DFT results

r2SCAN meta-GGA gives rhombohedral La6ZrO12 (R-3, #148) a μ_0M_s of 0.075 T and a degree of spin polarisation at the Fermi energy of -99 %.
r²SCAN+rVV10 gives Rb2AcUTe4 (P2/m) a μ_0M_s of 0.11 T.
r2SCAN meta-GGA predicts that Ba4LaZr3O12 (Im-3m) has a μ_0M_s of 0.037 T and a degree of spin polarisation at the Fermi energy of -92 %.
r2SCAN meta-GGA predicts that monoclinic Fe2Pd4Pt3 (C2/m, #12) has a μ_0M_s of 0.81 T and a degree of spin polarisation at the Fermi energy of -65 %.
r²SCAN+U+rVV10 predicts that Rb6Mn2CrCl12 (I4/mmm) has a μ_0M_s of 0.27 T and a degree of spin polarisation at the Fermi energy of 100 %.
r²SCAN+U predicts that rhombohedral Mg2CdPuO6 (R3, #146) has a μ_0M_s of 0.19 T.
r2SCAN meta-GGA predicts that Ni2MnAl (P4/mmm) has a μ_0M_s of 1.16 T and a degree of spin polarisation at the Fermi energy of -14 %.
r2SCAN meta-GGA predicts that Sc5Sb2 (Cmcm) has a μ_0M_s of 0.030 T and a degree of spin polarisation at the Fermi energy of 13 %.
r2SCAN meta-GGA predicts that monoclinic EuScGe2O7 (C2, #5) has a μ_0M_s of 0.48 T.
r2SCAN meta-GGA gives Ce2PH2Cl (P-3m1) a μ_0M_s of 0.21 T.
r²SCAN+U predicts that rhombohedral Bi25FeO39 (R3, #146) has a μ_0M_s of 0.054 T.
r2SCAN meta-GGA gives 6H-perovskite Ba3YIr2O9 a μ_0M_s of 0.049 T and a degree of spin polarisation at the Fermi energy of -44 %.
r2SCAN meta-GGA predicts that Ti3Rh3Ga2 (R3m) has a μ_0M_s of 0.30 T and a degree of spin polarisation at the Fermi energy of -33 %.
r²SCAN+rVV10 predicts that monoclinic Pa2IBr8 (C2/m, #12) has a μ_0M_s of 0.026 T.
r2SCAN meta-GGA predicts that PuGeON (Pmmn) has a μ_0M_s of 0.95 T and a degree of spin polarisation at the Fermi energy of 95 %.
r²SCAN+rVV10 predicts that Rb3Mg2US6 (C2/m) has a μ_0M_s of 0.039 T.